First-principles data

With r²SCAN, we obtain for rhombohedral LaFeNi₂ (R3̄m) a colour CIELAB (L*) of 80, a colour CIELAB (a*) of -4, a colour CIELAB (b*) of 3 and a colour CIELAB (C*) of 4.
Calculations on rhombohedral Cs₄Mg₃GeI₁₂ (R3̄m) with HSE06 yield a calculated least direct gap of 2.85 eV and a calculated band gap with spin-orbit coupling of 2.56 eV.
With PET-OMat-S (machine-learned potential), we obtain for Ca2Au3Zn6 (P-62m) (remark: without LO-TO splitting) a top optical phonon of 201 cm⁻¹.
With r2SCAN+rVV10, we obtain for C8H14F2O5 (P-1) a shear modulus of 7.0 GPa, a Young's modulus of 18.3 GPa, a Poisson ratio of 0.30, a density of 1.58 g/cm³, a hydrostatic bulk modulus of 11.9 GPa and a universal anisotropy index of 3.1.
Calculations on hexagonal Sc₃Ni₂PdSn₃ (P6̄2m) with r²SCAN yield a field gradient Vzz (Sn) of -11.1 ×10²¹ V/m² and a field gradient's asymmetry (Sn) of 0.83.
Calculations on SrVAsO6 (P-31c) with r²SCAN yield a shear modulus of 49.5 GPa, a Young's modulus of 130 GPa, a Poisson ratio of 0.31, a density of 4.51 g/cm³, a hydrostatic bulk modulus of 107 GPa and a universal anisotropy index of 1.8.
With r²SCAN, we obtain for PdCu5Au2 (I4/mmm) a reflectance (450 nm) of 56 %, a reflectance (550 nm) of 66 %, a reflectance (633 nm) of 69 % and a reflectance (650 nm) of 70 %.
With r²SCAN, we obtain for Ti3Fe4Si4 (Immm) a mean Bader basin volume (Ti) of 10.1 Å³, a mean Bader basin volume (Fe) of 12.8 Å³ and a mean Bader basin volume (Si) of 16.2 Å³.
Calculations on tetragonal La₂NTeF (I4̄m2) (at 300 kelvin) with r²SCAN yield a frequency below which heat is carried (50%) of 57 cm-1 and a frequency below which heat is carried (90%) of 305 cm-1.
Calculations on substitutional barium on the gallium site in zinc-blende GaAs (in the growth environment that most promotes this defect) with r2SCAN with HSE06 band edges yield a formation energy with Fermi level at valence band top (charge +1) of 3.29 eV, a formation energy with Fermi level at valence band top (charge 0) of 3.57 eV and a formation energy with Fermi level at valence band top (charge -1) of 4.19 eV.
With r²SCAN, we obtain for cubic TiFePtAl (F4̄3m) a net moment of 0.00 μB per atom.
With r²SCAN, we obtain for tetragonal UCoGa₅ (P4/mmm) a mean Bader basin volume (U) of 20.3 Å³, a mean Bader basin volume (Co) of 13.9 Å³ and a mean Bader basin volume (Ga) of 17.2 Å³.
Calculations on tetragonal Ni₅InAs (P4/mmm) with r²SCAN yield a net moment of 0.00 μB per atom.
Calculations on SrHfIr2Al (I-4m2) with PBEsol yield an energy of formation of -0.67 eV per atom.
With r2SCAN+rVV10, we obtain for hexagonal MgBe₃TeSe₃ (P6₃mc) an energy of formation of -0.91 eV per atom.
With r2SCAN+U, we obtain for orthorhombic RbVO(PO₄) (P2₁2₁2₁) (at 300 kelvin) a frequency below which heat is carried (50%) of 41 cm-1 and a frequency below which heat is carried (90%) of 302 cm-1.
Calculations on orthorhombic Na₂SO₄ (Cmcm) with r²SCAN yield a gap slope with pressure of 104 meV/GPa, a calculated gap slope with log volume of -5.09 eV, a calculated least direct gap slope with log volume of -5.29 eV and a hydrostatic bulk modulus of 48.8 GPa. Experiment gives Na2SO4 (thenardite, Fddd) a bulk modulus of 43.4 GPa (single crystal, 298 K, adiabatic).
Calculations on tetragonal HfTiN₂O (I4mm) (-1.6% (110) biaxial strain) with r²SCAN yield a lowest optical phonon at the zone centre (negative if imaginary) of 167.5 cm⁻¹, a mean electronic relative permittivity of 6.413 and a long-wavelength refractive index (mean over directions) of 2.532.
With r2SCAN+U, we obtain for monoclinic Tl₂NiGeO₆ (C2/m) a Curie Weiss temperature of -26 K.
With HSE06, we obtain for a complex of substitutional nitrogen on the oxygen site and a copper interstitial in monoclinic HfO₂ (remark: the host may rearrange around N_O–Cu_i(+6); N_O–Cu_i(+6) may not be converged) a binding energy (positive if they attract) (N_O(+4) + Cu_i(+2) → N_O–Cu_i(+6)) of -1.53 eV.
Calculations on ZnIn2GeN4 (I-42m) with SevenNet-l3i5 (machine-learned potential) yield a lowest optical phonon at the zone centre (negative if imaginary) of 127.3 cm⁻¹.
Calculations on tetragonal CdFe₂SiP (I4mm) with MACE-MPA-0 (machine-learned potential) yield a lowest optical phonon at the zone centre (negative if imaginary) of 101.1 cm⁻¹.
Calculations on Be2NpI8 (C2/m) with r2SCAN+rVV10 yield a cohesive energy of 3.01 eV/atom, a density of 5.05 g/cm³ and a formation energy with spin-orbit coupling of -0.785 eV/atom.
Calculations on tetragonal Tl₂SeBr₆(101) surface (I4/m) with r²SCAN yield a surface ionization energy of 6.82 eV.
With r2SCAN shifted to the HSE06 gap, we obtain for orthorhombic BaSc₂S₄ (Pnma) a calculated onset above band gap of 0.63 eV, an onset of direct absorption at 10 per μm of 3.42 eV, a direct absorption at 589 nm of 0.00 per μm and an efficiency of an ideal solar cell 0.5 μm thick by direct absorption of 6.0 %.
Calculations on tetragonal Au₄Sn₂BiSb (I4/mmm) with r²SCAN yield an energy of formation of -0.04 eV per atom.
Calculations on orthorhombic Sc₂CoNiGa₄ (Amm2) with r²SCAN yield a field gradient Vzz (Co) of 2.50 ×10²¹ V/m², a field gradient's asymmetry (Co) of 0.41, a quadrupole coupling size (Co) of 25.4 MHz, a highest NQR line (Co) of 5.35 MHz, a field gradient Vzz (Ni) of 2.39 ×10²¹ V/m² and a field gradient's asymmetry (Ni) of 0.43.
Calculations on monoclinic MnZr₂S₄ (C2/m) with r²SCAN yield an elastic constant (C11) of 128 GPa, an elastic constant (C12) of 48.5 GPa, an elastic constant (C13) of 34.4 GPa, an elastic constant (C22) of 152 GPa, an elastic constant (C23) of 32.7 GPa and an elastic constant (C33) of 142 GPa.
Calculations on monoclinic Hf₂TaWNi₂Si₆ (Cm) with r²SCAN (remark: doubtful: the average over energy may be far from the value at the Fermi level itself, and can even change the other way) yield a density of states within about 0.4 eV of the Fermi level of 0.444 states/eV per atom.
With r2SCAN, against HSE06's band edges, we obtain for substitutional sodium on the magnesium site in post-perovskite MgGeO₃ (Cmcm) a defect's acceptor level, above the valence-band top of 1.27 eV and a defect's deepest level, from the nearer band edge of 1.27 eV.
Calculations on Sr3ZnN (Pm-3m) with r2SCAN+rVV10 yield a log moment slope with log volume of -0.14 and a hydrostatic bulk modulus of 40.5 GPa.
With PBEsol, we obtain for Sc3ReN4 (Pm-3m) a bulk modulus of 256 GPa.